At the DFT (PBEsol) level, Zr4Mn3Rh [P4/mmm, tetragonal] (remark: doubtful: two programs disagree under PBEsol) shows a refractive index at 589 nm of 3.882 and an extinction coefficient at 589 nm of 3.611.
At the r2SCAN meta-GGA level, Ti8ZnBi2 [C2/m, monoclinic] shows a shear modulus of 46.8 GPa, a Young's modulus of 121 GPa, a Poisson ratio of 0.29, a density of 7.04 g/cm³, a hydrostatic bulk modulus of 97.2 GPa and a universal anisotropy index of 1.8.
According to r2SCAN meta-GGA, Ba2SeS [R-3m] has a r2SCAN gap without the coupling of 2.41 eV.
According to r²SCAN+rVV10, CaSnS2 [P21/m, monoclinic] (absolute temperature 300 K) has a lattice thermal conductivity within one 100 nm grain (a) of 1.9 W/(m K), a lattice thermal conductivity within one 100 nm grain (b) of 2.5 W/(m K) and a lattice thermal conductivity within one 100 nm grain (c) of 0.91 W/(m K).
According to r²SCAN+rVV10, TeSe2 [P21, monoclinic] has an elastic constant (C46) of 1.7 GPa.
At the r2SCAN meta-GGA level, RhInGe [P-62m, hexagonal] shows an interband ε2 (0.5 eV) of 99, an interband ε2 (0.75 eV) of 80, an interband ε2 (1 eV) of 40, an interband ε2 (1.25 eV) of 33, an interband ε2 (1.5 eV) of 28 and an interband ε2 (2 eV) of 16.
At the r2SCAN meta-GGA level, Yb2S3 [R-3c] shows a states at Fermi level with spin-orbit coupling of 0.47 per eV per atom.
At the r2SCAN meta-GGA level, La4AgCu6S10 [P-1, triclinic] shows an elastic constant (C11) of 88.1 GPa, an elastic constant (C12) of 65.0 GPa, an elastic constant (C13) of 56.7 GPa, an elastic constant (C22) of 129 GPa, an elastic constant (C23) of 55.2 GPa and an elastic constant (C33) of 111 GPa.
At the HSE06 hybrid DFT level, Ca2YbTe3 [P-3m1, trigonal] shows a calculated band gap of 1.53 eV.
At the r2SCAN meta-GGA level, Zn3Cd3SSe5 [P3m1, trigonal] shows a formation energy of -0.77 eV per atom.
According to DFT (PBEsol), a Br substitutional on S (site 1 of 3) in wurtz-stannite copper cadmium tin sulfide (site fraction 1/16) has a substitution energy of 0.56 eV.
At the r2SCAN meta-GGA level, Zr3AlC2 MAX phase [P63/mmc] shows a colour CIELAB (L*) of 73, a colour CIELAB (a*) of -1, a colour CIELAB (b*) of 0.00 and a colour CIELAB (C*) of 1.
At the HSE06 with spin–orbit coupling level, BaMgGe [P4/nmm, tetragonal] shows a undoped conductivity over relaxation time (300 K) of 24 ×10¹⁸ per Ω m s, a undoped conductivity over relaxation time (600 K) of 25 ×10¹⁸ per Ω m s and a undoped conductivity over relaxation time (900 K) of 27 ×10¹⁸ per Ω m s.
At the AM05 level, BaOsF6 [R-3m] (at 10 GPa) shows a largest spin moment on one atom of 1.447 μB.
At the r²SCAN+U shifted to the HSE06 gap level, terbium orthoferrite [Pnma, orthorhombic] (remark: 4f levels left out) shows an onset of direct absorption at 1 per μm of 3.73 eV, a calculated onset above band gap of 0.09 eV, an onset of direct absorption at 10 per μm of 3.95 eV, a direct absorption at 589 nm of 0.00 per μm and an efficiency of an ideal solar cell 0.5 μm thick by direct absorption of 0.5 %.
At the dielectric-dependent PBE0 level, a GaN channel with an ErYO3 dielectric (remark: a learned potential made the glass; 4f levels left out) shows a calculated insulator gap of 5.421 eV.
According to r²SCAN+rVV10 with HSE06 band edges, interstitial Sb in ordered Ga0.5Al0.5Sb [R3m, rhombohedral] has a unpaired electrons (charge +1) of 0.00, a unpaired electrons (charge 0) of 1 and a unpaired electrons (charge -1) of 0.00.
According to r2SCAN meta-GGA, Li4SrBi2 [R-3m, rhombohedral] has a rms displacement at 298 K (Li, c) of 0.185 Å, a rms displacement at 298 K (Li, perpendicular to c) of 0.143 Å, a rms displacement at 298 K (Sr, c) of 0.105 Å, a rms displacement at 298 K (Sr, perpendicular to c) of 0.124 Å, a rms displacement at 298 K (Bi, c) of 0.115 Å and a rms displacement at 298 K (Bi, perpendicular to c) of 0.101 Å.
According to r2SCAN meta-GGA, Pt5Ag3 [Amm2, orthorhombic] has a states at the Fermi level per eV per atom of its element (Pt 5d) of 1.16 and a states at the Fermi level per eV per atom of its element (Ag 4d) of 0.082.
At the r2SCAN meta-GGA level, AgZn4Al [C2/c, monoclinic] shows a field gradient Vzz (Ag) of 5.73 ×10²¹ V/m², a field gradient's asymmetry (Ag) of 0.43, a field gradient Vzz (Al) of 3.02 ×10²¹ V/m², a field gradient's asymmetry (Al) of 0.36, a quadrupole coupling size (Al) of 10.7 MHz and a highest NQR line (Al) of 3.14 MHz.
At the r²SCAN+rVV10 level, Fr2LiPmI6 [Fm-3m, cubic] shows a nearest neighbours (Li–I) of 2.94 Å, a nearest neighbours (Pm–I) of 3.06 Å and a nearest neighbours (Fr–I) of 4.25 Å.
At the r²SCAN+rVV10 and r²SCAN level, rhombohedral perovskite cesium germanium tribromide shows an elastic constant (C11) of 29.1 GPa, an elastic constant (C12) of 7.7 GPa, an elastic constant (C13) of 9.6 GPa, an elastic constant (C33) of 20.6 GPa, an elastic constant (C44) of 12.3 GPa and an elastic constant (C14) of 4.2 GPa.
According to HSE06 hybrid DFT, Ta2W2Ru [Fmmm] has a density of states within about 0.4 eV of the Fermi level of 0.505 states/eV per atom.
According to HSE06 hybrid DFT, NbB4 [Immm, orthorhombic] has a density of states within about 0.2 eV of the Fermi level of 0.243 states/eV per atom, a shear modulus (Hill average) of 212.9 GPa, a Young's modulus (Hill average) of 501.8 GPa, a Poisson's ratio (Hill average) of 0.178, a longitudinal speed of sound in a polycrystal of 10.40 km/s and a transverse speed of sound in a polycrystal of 6.507 km/s.
According to r2SCAN meta-GGA, Ni12PtGa3 [P4/mmm] has a states at the Fermi level of 0.82 per eV per atom.
According to r²SCAN+U+rVV10, KCoRuCl6 [C2, monoclinic] has a formation energy of -1.17 eV per atom.
According to r2SCAN meta-GGA, Ba2Pt4AuSn3 [P-4m2, tetragonal] has a calculated band gap of 0.00 eV.
According to r²SCAN+rVV10 with HSE06 band edges, a Zn antisite on the In site in ZnInGeAs3 [Cm, monoclinic] (under the most favorable growth conditions for the defect) has a formation energy with Fermi level at valence band top (charge 0) of 0.17 eV and a formation energy with Fermi level at valence band top (charge -1) of 0.22 eV.
At the r2SCAN meta-GGA level, Cu8ZnAl2 [P-1, triclinic] shows an interband ε2 (3 eV) of 12 and an interband ε2 (5 eV) of 6.5.
At the r²SCAN with HSE06 band edges level, Hf5Si3 on Si(111) (remark: this method failed its lab check) shows an electron barrier of 0.47 eV and a hole barrier of 0.65 eV.
According to r2SCAN meta-GGA, MgHf5Co6 [Immm] has a nearest neighbours (Hf–Co) of 2.68 Å and a nearest neighbours (Mg–Co) of 2.76 Å.
At the r²SCAN with spin–orbit coupling level, Ti4Fe2O [Fd-3m, cubic] shows a spin magnetisation of 0.19 T.